Crystal, Space group, Case, Theory, Calculated band gap [eV]
MgSiTeO6, "P312, no. 149", -, HSE06, 5.37
C2H3N, "P21/c, no. 14", at 1.5 GPa, AK13, 7.23
NiPt2Si3, "R3m, no. 160", under biaxial strain of -2% in the (11-20) plane, PBEsol+DMFT, 0.00
Sc2Cd2Ba3As2O5, "I4/mmm, no. 139", -, r2SCAN, 1.71